At the r²SCAN level, MoPrO4Cl in No. 14 (remark: 4f levels left out) shows a ΔE_hull of 0.0 meV/atom and a crystal density of 5.05 g/cc.
According to r²SCAN, lanthanum lutetium oxide in No. 148 (at 300 K) has a 50% quantile of the κL-weighted phonon frequency distribution of 47 cm-1 and a 90% quantile of the κL-weighted phonon frequency distribution of 135 cm-1.
According to r²SCAN, Al8Sc3La in No. 156 has a partial DOS of La 5d states at EF per eV and La atom of 0.77, a partial DOS of La 4f states at EF per eV and La atom of 0.076, a partial DOS of Sc 3d states at EF per eV and Sc atom of 1.04 and a partial DOS of Al 3p states at EF per eV and Al atom of 0.25.
At the the study of a defect (r2SCAN, along one configuration coordinate) level, antimony at the titanium position (SbTi) in Ti2ZrPb3O9 in No. 25 shows a FWHM of the defect emission band at 300 K of 0.67 eV and a Huang–Rhys parameter S of the defect center of 16.5.
According to r2SCAN+rVV10, RbSiH in No. 11 has a ΔEf of -0.2 eV atom⁻¹.
At the PBEsol level, V5Ir4Pd in P4/mmm shows a ΔEf of -0.5 eV atom⁻¹.
According to r²SCAN, Ga2PtRhLa in No. 129 has an average La Bader charge of 1.66 e, an average Rh Bader charge of -0.85 e, an average Pt Bader charge of -1.52 e and an average Ga Bader charge of 0.36 e.
At the r2SCAN+rVV10 and r2SCAN level, Ba2HfSe4 in I4/mmm shows an average LO phonon energy of 21 meV.
At the r2SCAN shifted to the HSE06 gap level, HfLiON in No. 123 shows a calculated absorption edge offset above Eg of 0.00 eV, a direct-transition absorption onset at α = 10 × 10⁴ cm⁻¹ of 0.94 eV, a direct contribution to the absorption coefficient at 589 nm of 12 per μm and an ideal solar cell efficiency for a 0.5 μm thick absorber with direct absorption only of 24.9 %.
At the r2SCAN0 level, RbBaP3O9·3H2O in No. 2 shows a ΔEf of -2.0 eV atom⁻¹.
At the r²SCAN level, ordered SrGe1.5Si0.5 in No. 69 shows an EFG Vzz (Si) of 1.13 ×10²¹ V/m² and an asymmetry parameter η of the Si EFG tensor of 0.41.
At the r²SCAN level, Hf4GeAs3 in No. 164 shows a ρλ figure of merit along the worst transport axis of 40.6 ×10⁻¹⁶ Ω m².
At the r2SCAN+rVV10 level, amorphous Sb40Se52Te8 (remark: a learned potential made the glass; this method failed its lab check; its conductivities tend to be low) shows an Allen–Feldman κ at 600 K of 0.181 W/m-K.
According to r²SCAN, Sn2Au4Y3Si2 in No. 71 has an Y 4d orbital occupancy per atom of 2.1, a centre of gravity of the occupied Y 4d states with respect to the Fermi energy of -2.82 eV, an Au 5d orbital occupancy per atom of 9.6, a centre of gravity of the occupied Au 5d states with respect to the Fermi energy of -5.57 eV, a Sn 5s orbital occupancy per atom of 1.5 and a centre of gravity of the occupied Sn 5s states with respect to the Fermi energy of -8.05 eV.
According to r²SCAN, La6Fe9Al4As in I4/mcm has a Bader volume averaged over La sites of 27.4 Å3, a Bader volume averaged over Fe sites of 15.1 Å3, a Bader volume averaged over Al sites of 17.5 Å3 and a Bader volume averaged over As sites of 35.1 Å3.
At the r2SCAN+U level, the (10-11) surface of TiVO3 in R3c (ending in half a plane of O over O and Ti, from the bulk band edges) shows a VBM depth below vacuum of 4.9 eV.